## Ca2PdO4 (Cmmm)
r2SCAN results
unit cell volume: 199.8 Å³
number of formula units Z: 2